Computed values

Q: What does SevenNet-0 (machine-learned potential) give for Zn2BeHg2MgS6 [Cm, no. 8]?
A: The unit-cell volume is 521.0 Å³ and the number of atoms in the cell is 24.

Task: estimate the LAK result for HgZnTe2 [R3m].
Answer: unit-cell volume (hexagonal axes, 12 atoms) 406.9 Å³ and volume per atom 33.90 Å³

Q: What does r2SCAN meta-GGA give for BiZnK2Cs2Sb [R3m, no. 160]?
A: The unit-cell volume (hexagonal axes) is 1017 Å³, the number of atoms in the cell is 21 and the volume per atom is 48.42 Å³.

Task: estimate the SevenNet-l3i5 (machine-learned potential) result for Ge5STe4 [R-3m, no. 166].
Answer: unit-cell volume (hexagonal axes) 767.4 Å³ and number of formula units Z 3

Q: What does r2SCAN meta-GGA give for BaSrSn4 [P2/m]?
A: The unit-cell volume is 207.1 Å³, the number of formula units Z is 1 and the volume per atom is 34.52 Å³.

Task: estimate the SevenNet-0 (machine-learned potential) result for Mn4WNb5 [P4/mmm, no. 123].
Answer: unit-cell volume 148.3 Å³, number of formula units Z 1 and volume per atom 14.83 Å³

Q: What does GGA-PBEsol give for RbTi2(PO4)3 [R-3c]?
A: The unit-cell volume (hexagonal axes) is 1429 Å³, the number of atoms in the cell is 108 and the volume per atom is 13.23 Å³.

Task: estimate the rigid-ion Morse (force field) result for Si2GeO6 [C2, no. 5].
Answer: unit-cell volume 247.2 Å³ and number of atoms in the cell 18

Task: estimate the PBE+D3 result for LiCl [P63mc].
Answer: unit-cell volume 79.91 Å³ and number of atoms in the cell 4

Task: estimate the r2SCAN meta-GGA result for BaSr2Ca4 [P3m1].
Answer: unit-cell volume 347.3 Å³, number of atoms in the cell 7 and volume per atom 49.62 Å³

Task: estimate the r2SCAN meta-GGA result for CoRh2Ir2 [I4/mmm].
Answer: unit-cell volume 133.8 Å³ and number of atoms in the cell 10

Q: What does r²SCAN+rVV10 give for CaBaI4 [P2/c, no. 13]?
A: The unit-cell volume is 520.4 Å³, the number of formula units Z is 2 and the volume per atom is 43.37 Å³.

Task: estimate the PET-OMAD-S (machine-learned potential) result for Si [C2/m, no. 12].
Answer: unit-cell volume (16 atoms) 333.2 Å³

Task: estimate the r2SCAN meta-GGA result for AlInScY [F-43m, no. 216].
Answer: unit-cell volume (Z = 4) 366.4 Å³

Task: estimate the GGA-PBEsol result for AlFeSrSe4 [P4/nbm, no. 125].
Answer: unit-cell volume (Z = 2) 357.8 Å³ and volume per atom 25.56 Å³

Task: estimate the HSE06 hybrid DFT result for MgHgSe2 [P3m1, no. 156].
Answer: unit-cell volume 223.5 Å³, number of formula units Z 2 and volume per atom 27.94 Å³

Task: estimate the GGA-PBEsol result for GaAl3Sb4 [P-4m2].
Answer: unit-cell volume 233.3 Å³, number of atoms in the cell 8 and volume per atom 29.16 Å³

Task: estimate the GGA-PBEsol result for Ir2USi2 [P4/nmm, no. 129] (remark: not the ground state).
Answer: unit-cell volume (Z = 2) 161.5 Å³

Task: estimate the r²SCAN+U result for Be2Ni3F13 [P-1].
Answer: unit-cell volume 207.2 Å³ and number of atoms in the cell 18

Task: estimate the DFT-LDA result for Al2GaN3 [Immm, no. 71].
Answer: unit-cell volume 102.4 Å³ and number of atoms in the cell 12

Task: estimate the rev-vdW-DF2 result for ZrSiO4 [Pmc2_1, no. 26].
Answer: unit-cell volume 209.8 Å³ and number of atoms in the cell 12

Q: What does r2SCAN meta-GGA give for Pb2AlZr5 [I4/mcm, no. 140]?
A: The unit-cell volume is 715.0 Å³ and the number of atoms in the cell is 32.

Q: What does MACE-MPA-0 (machine-learned potential) give for Sc5SbSe4Te5 [Cm, no. 8]?
A: The unit-cell volume is 898.5 Å³ and the number of atoms in the cell is 30.

Task: estimate the GGA-PBEsol result for VW2Ge3Si3 [I4mm].
Answer: unit-cell volume (Z = 2) 249.8 Å³

Task: estimate the r²SCAN+D4 result for ordered K3CuI0.5Br1.5 [C2, no. 5].
Answer: unit-cell volume 906.4 Å³, number of atoms in the cell 24 and volume per atom 37.77 Å³

Task: estimate the HISS result for SnPtPd2 [P4/mmm, no. 123].
Answer: unit-cell volume (Z = 1) 63.52 Å³ and volume per atom 15.88 Å³

Task: estimate the GGA-PBEsol result for PbSi2 [P3m1, no. 156].
Answer: unit-cell volume 309.6 Å³ and number of formula units Z 4

Q: What does r²SCAN+rVV10 give for Mn3Cs2Se4 [Ibam, no. 72]?
A: The unit-cell volume (36 atoms) is 1040 Å³.

Task: estimate the r2SCAN meta-GGA result for Mn4N3 [I4/mmm, no. 139].
Answer: unit-cell volume 141.5 Å³ and number of atoms in the cell 14

Q: What does GGA-PBEsol give for PbOsNbLi [F-43m, no. 216]?
A: The unit-cell volume is 259.4 Å³ and the number of formula units Z is 4.

Task: estimate the r²SCAN-L result for delta-WN [P-6m2, no. 187].
Answer: unit-cell volume (2 atoms) 20.71 Å³

Task: estimate the r²SCAN+rVV10 result for WNbS2Te2 [P3m1, no. 156].
Answer: unit-cell volume (Z = 1) 135.5 Å³